First-principles data

ZrNb<sub>2</sub>C<sub>2</sub> (Immm, no. 71)
functional: r2SCAN+SOC
unit cell volume (Z = 2): 141.6 Å³

ZnHfS3 (R-3c)
functional: HSE06
unit cell volume (hexagonal axes, 30 atoms): 629.5 Å³